First-principles data

Q: What does DFT-r2SCAN give for perovskite BiInO3 [No. 33]?
A: The spontaneous polarization is 72.2 μC cm⁻², the upper-bound estimate of the polarization reversal barrier Eb is 12.7 meV atom⁻¹, the potential-well depth of the polar phase (upper limit) is 7.7 meV atom⁻¹, the intrinsic coercive field Ec (upper bound) is 6.7 MV/cm and the total-energy difference E(nonpolar reference) − E(polar) is 7.7 meV atom⁻¹.

Task: estimate the r2SCAN, at 0 K, by one route result for Bi6Mo2TeO18 [No. 1].
Answer: spontaneous polarization 60.2 μC cm⁻²

Task: estimate the DFT-r2SCAN result for La4Cu3MoO12 [No. 11].
Answer: spontaneous polarization 0.0 μC cm⁻²

Q: What does DFT-r2SCAN give for Sr6Nb2O11 [No. 1]?
A: The spontaneous polarization is 9.4 μC cm⁻², the upper-bound estimate of the polarization reversal barrier Eb is 35.9 meV atom⁻¹, the potential-well depth of the polar phase (upper limit) is -2.3 meV atom⁻¹, the intrinsic coercive field Ec (upper bound) is 153 MV/cm and the total-energy difference E(nonpolar reference) − E(polar) is -2.3 meV atom⁻¹.